First-principles data

Q: What does DFT-r2SCAN give for InKSe₂ (space group I4̄2d)?
A: The electronic contribution to the dielectric constant from r2SCAN is 4.77.

Q: What does DFT-r2SCAN give for Li₃N₂Y (space group P3̄m1)?
A: The electronic contribution to the dielectric constant from r2SCAN is 6.10.